First-principles data

monoclinic Am₈Sb₃O₈ (space group C2/m) by r2SCAN meta-GGA → distance to the convex hull 5 meV per atom, cohesive energy Ec 5.14 eV/atom, DOS at the Fermi level 0.79 per eV per atom, band value of the electronic specific heat coefficient 35.3 mJ/(mol K²), theoretical density 10.51 g/cm3, SOC-corrected formation energy -2.651 eV/atom